Calculated properties

## RhAgIr2Ba2B4 [C222]
PET-OMat-S (machine-learned potential) results
lowest optical-branch frequency at the BZ center (negative for an imaginary mode): 57.40 cm^-1